Simulation summary

formula, space group, functional, unit cell volume (hexagonal axes) [Å³], number of atoms in the cell
AgMgCl3, #148, HSE06, 681.4, 30